PBE0 run on orthorhombic Br₂CsH (Immm, No. 71) finished: unit cell volume (Z = 2) = 322.6 Å³, volume per atom = 40.33 Å³
r2SCAN+D4 run on rhombohedral Ca₂IP (R3̄m, No. 166) finished: conventional cell volume (hexagonal axes) = 353.5 Å³, number of formula units Z = 3
r²SCAN run on cubic B₆GaRh₁₂ (Im3̄, No. 204) finished: cell volume V (Z = 2) = 435.5 Å³
r²SCAN run on Mg4Cd2In2Te (I4/mmm) finished: unit cell volume (18 atoms) = 417.2 Å³, volume per atom = 23.18 Å³
SevenNet-l3i5 (machine-learned potential) run on tetragonal LaNiSc₂ (P4/mmm, No. 123) finished: conventional cell volume = 90.64 Å³, number of atoms in the cell = 4
r2SCAN+U run on spinel CdCr2O4 (Fd-3m) finished: cell volume V = 641.8 Å³, number of formula units Z = 8
r²SCAN run on tetragonal KO₆Sn₂Y (P4/mmm, No. 123) finished: volume of the conventional unit cell = 130.4 Å³, number of atoms in the cell = 10
r²SCAN run on tetragonal Al₂La₂Sc (P4/mbm, No. 127) finished: unit cell volume (10 atoms) = 286.9 Å³